Simulation summary

RbYIn2I6 [R3] by PBEsol -> hole mass (harmonic mean over directions) 0.659 m_e, shear modulus (Hill average) 2.09 GPa, Young's modulus (Hill average) 5.91 GPa, elastic constant C11 16.11 GPa, elastic constant C12 13.88 GPa
NaAuO2 [Cmcm] by r2SCAN+rVV10 -> bulk modulus 56 GPa
ErZn2 [Imma] by r2SCAN -> formation energy -0.46 eV per atom
Rb3NbTe4 [I-43m] by HSE06 -> volume 44.2 Å³ per atom
CsTaMoO₆ [Imma, No. 74] by r2SCAN -> formation energy -2.59 eV per atom
29.2Al₂O₃–24.6La₂O₃–46.2HfO₂ glass (mol%) by r2SCAN (remark: a learned potential made the glass) -> static dielectric constant 16.909
Zr₂CdN [Cmcm, No. 63] by HSE06 -> calculated band gap 0.00 eV
Mo₃Al₈ [C2/m, No. 12] by r2SCAN -> mean Bader charge (Mo) -2.52 e, mean Bader charge (Al) 0.95 e